Simulation summary

According to r²SCAN+rVV10, a (11-20)-oriented surface of hexagonal perovskite BaNiO3 (5.6 Å thick) has a surface energy of 1.15 J/m2.